DFT results

formula	symmetry	functional	optical dielectric constant entering the Fröhlich polaron model
Lu2Ti6O15	Cmmm	r2SCAN meta-GGA	5.89